Calculated properties

gallium monosulfide (R3̄m, No. 166), vacant S site (VS) | HSE06 hybrid DFT | transition level above valence band (0/-1) 1.62 eV | transition level below conduction band (0/-1) 0.79 eV | transition level above valence band (-1/-2) 1.80 eV | transition level below conduction band (-1/-2) 0.62 eV
LiGeBO₄ (I4̄, No. 82), vacant Li site (VLi) | r2SCAN with HSE06 band edges (remark: further charges may be stable) | transition level above valence band (0/-1) 1.90 eV | transition level below conduction band (0/-1) 4.89 eV
dolomite (calcium magnesium dicarbonate), Cl at the O position (ClO) | r2SCAN with HSE06 band edges | transition level above valence band (+1/0) 4.28 eV | transition level below conduction band (+1/0) 2.93 eV | transition level above valence band (0/-1) 4.58 eV | transition level below conduction band (0/-1) 2.63 eV
beta-La₂WO₆ (P2₁2₁2₁, No. 19), W self-interstitial (Wᵢ) | HSE06 hybrid DFT | transition level above valence band (+1/-1) 4.09 eV | transition level below conduction band (+1/-1) 0.65 eV
InSiTe₃ (C2/m, No. 12), Sb at the Te position (SbTe), 8j, frac. coords. 0.24 0.17 0.74 | r2SCAN+rVV10 with HSE06 band edges | transition level above valence band (+1/0) 0.35 eV | transition level below conduction band (+1/0) 0.75 eV | transition level above valence band (0/-1) 0.43 eV | transition level below conduction band (0/-1) 0.67 eV
luzonite-type Ga₀.₇₅Al₀.₂₅As, antisite As on the Ga sublattice (AsGa) | r2SCAN with HSE06 band edges (remark: further charges may be stable) | transition level above valence band (+2/+1) 0.43 eV | transition level below conduction band (+2/+1) 1.23 eV | transition level above valence band (+1/0) 0.87 eV | transition level below conduction band (+1/0) 0.79 eV
h-BN (P63/mmc), Al on B's site next to a vacancy of B | PBE0 (remark: Al_B–v_B(0) has rearranged away from the named sites) | transition level above valence band (0/-1) 3.31 eV
AgAl₃As₂Te₂ (P4̄m2, No. 115), antisite As on the Te sublattice (AsTe) | HSE06 hybrid DFT | transition level above valence band (0/-1) 0.75 eV | transition level below conduction band (0/-1) 0.78 eV
monoclinic hafnium dioxide (P2₁/c, No. 14), Al-N pair (AlHf–NO) | PBE0 (remark: Al_Hf–N_O(+4) has rearranged away from the named sites) | transition level above valence band (+4/+3) 1.29 eV
BaSrAg₂Te₂F₂ (P4mm, No. 99), K at the Ba position (KBa) | HSE06 hybrid DFT | transition level above valence band (0/-1) 0.07 eV | transition level below conduction band (0/-1) 2.22 eV
zinc monoxide, Ag-F pair (AgZn–FO) | r2SCAN meta-GGA | transition level above valence band (+1/0) 0.10 eV
Ac3Si2S8I (C2/c), S on Si's site | r2SCAN+rVV10 with HSE06 band edges (remark: further charges may be stable) | transition level above valence band (+2/+1) 1.18 eV | transition level below conduction band (+2/+1) 2.83 eV | transition level above valence band (+1/0) 1.28 eV | transition level below conduction band (+1/0) 2.72 eV | transition level above valence band (0/-1) 1.86 eV | transition level below conduction band (0/-1) 2.15 eV
Hg₂ZnTe₃ (Cc, No. 9), vacant Zn site (VZn) | HSE06 hybrid DFT (remark: further charges may be stable) | transition level above valence band (+2/-2) 0.10 eV | transition level below conduction band (+2/-2) 0.56 eV
Ba₄La₃F₁₇ (P1, No. 1), antisite Ba on the La sublattice (BaLa), Wyckoff site 1a, x = 0.34, y = 0.21, z = 0.91 | DD-RSH-CAM (remark: further charges may be stable) | transition level above valence band (+1/0) 0.81 eV | transition level below conduction band (+1/0) 10.72 eV | transition level above valence band (0/-1) 3.45 eV | transition level below conduction band (0/-1) 8.08 eV
WZ aluminium arsenide, interstitial H atom (Hᵢ) | r2SCAN with HSE06 band edges | transition level above valence band (+1/-1) 0.90 eV | transition level below conduction band (+1/-1) 1.49 eV
epsilon-indium sulphide, S self-interstitial (Sᵢ) | r2SCAN with HSE06 band edges (remark: further charges may be stable) | transition level above valence band (+4/+3) 0.57 eV | transition level below conduction band (+4/+3) 0.83 eV | transition level above valence band (+3/+2) 0.61 eV | transition level below conduction band (+3/+2) 0.78 eV | transition level above valence band (+2/0) 1.07 eV | transition level below conduction band (+2/0) 0.32 eV
ZnZrNb₂O₈ (P2, No. 3), F at the O position (FO), 2e site (0.28, 0.8, 0.81) | HSE06 hybrid DFT | transition level above valence band (+1/-1) 4.13 eV | transition level below conduction band (+1/-1) 0.73 eV
antifluorite dimagnesium germanide, vacant Ge site (VGe) | DD-RSH-CAM (remark: further charges may be stable) | transition level above valence band (+2/+1) 0.45 eV | transition level below conduction band (+2/+1) 0.04 eV | transition level above valence band (+1/0) 0.49 eV | transition level below conduction band (+1/0) 0.00 eV
Ca₄AsPO (I4mm, No. 107), interstitial H atom (Hᵢ) | r2SCAN with HSE06 band edges | transition level above valence band (+1/-1) 1.12 eV | transition level below conduction band (+1/-1) 0.91 eV
Cu₂AlBS₄ (I4̄, No. 82), antisite Al on the Cu sublattice (AlCu), Wyckoff site 2a, x = 0, y = 0, z = 0 | r2SCAN with HSE06 band edges (remark: further charges may be stable) | transition level above valence band (+2/0) 1.86 eV | transition level below conduction band (+2/0) 1.14 eV | transition level above valence band (0/-2) 2.76 eV | transition level below conduction band (0/-2) 0.24 eV
diamond cubic Si (Fd-3m), Al on Si's site next to N on Si's site | r2SCAN meta-GGA (remark: at or just beyond a band edge in HSE06) | transition level above valence band (-1/-2) 0.95 eV
La₃ZnGaSe₇ (P6₃, No. 173), Mg at the Ga position (MgGa) | r2SCAN+rVV10 with HSE06 band edges (remark: further charges may be stable) | transition level above valence band (0/-1) 0.20 eV | transition level below conduction band (0/-1) 2.26 eV
AgCuZnSiTe₄ (I4̄, No. 82), vacant Cu site (VCu) | HSE06 hybrid DFT | transition level above valence band (0/-1) 0.04 eV | transition level below conduction band (0/-1) 0.94 eV
Mg₃Se₂S (Cc, No. 9), vacant Mg site (VMg), Wyckoff site 4a, x = 0.02, y = 0.42, z = 0.01 | r2SCAN+rVV10 with HSE06 band edges (remark: further charges may be stable) | transition level above valence band (+2/-1) 0.93 eV | transition level below conduction band (+2/-1) 2.92 eV | transition level above valence band (-1/-2) 2.38 eV | transition level below conduction band (-1/-2) 1.47 eV
YAlF₆ (Fm3̄m, No. 225), interstitial H atom (Hᵢ) | r2SCAN with HSE06 band edges | transition level above valence band (+1/-1) 6.28 eV | transition level below conduction band (+1/-1) 3.28 eV
aluminium nitride, Be-Si pair (BeAl–SiAl) | HSE06 hybrid DFT (remark: at or just beyond a band edge in HSE06) | transition level above valence band (0/-2) 5.96 eV | transition level below conduction band (0/-2) -0.36 eV
amorphous GeO₂, Nb at the Ge position (NbGe), ⟨…⟩ over sites | r2SCAN meta-GGA (remark: the same calculation in HSE06 failed its lab check; a learned potential made the glass) | transition level above valence band (+1/0) 3.60 eV | transition level above valence band (0/-1) 3.52 eV | transition level above valence band (+1/-1) 3.56 eV
gamma-trigermanium tetranitride (Fd3̄m, No. 227), S at the N position (SN) | r2SCAN with HSE06 band edges (remark: further charges may be stable) | transition level above valence band (+1/-1) 2.98 eV | transition level below conduction band (+1/-1) 0.46 eV
Sr₂ZnPdO₅ (Cmc2₁, No. 36), antisite Zn on the Sr sublattice (ZnSr), Wyckoff site 4a, x = 0, y = 0.1, z = 0 | r2SCAN with HSE06 band edges | transition level above valence band (+2/0) 0.32 eV | transition level below conduction band (+2/0) 1.60 eV
InAlTe₃ (Cc, No. 9), Si at the Al position (SiAl) | r2SCAN+rVV10 with HSE06 band edges | transition level above valence band (+1/0) 1.17 eV | transition level below conduction band (+1/0) 0.44 eV | transition level above valence band (0/-1) 1.24 eV | transition level below conduction band (0/-1) 0.36 eV
Sr2NdTaO6 (P21/c), O vacancy, site 4e at 0.18 0.04 0.27 | DD-RSH-CAM (remark: further charges may be stable; 4f levels left out) | transition level above valence band (+2/+1) 4.56 eV | transition level below conduction band (+2/+1) 2.09 eV | transition level above valence band (+1/0) 5.33 eV | transition level below conduction band (+1/0) 1.31 eV
YAuS2 (R-3m), Y on Au's site | HSE06 hybrid DFT (remark: further charges may be stable) | transition level above valence band (+2/0) 1.60 eV | transition level below conduction band (+2/0) 1.16 eV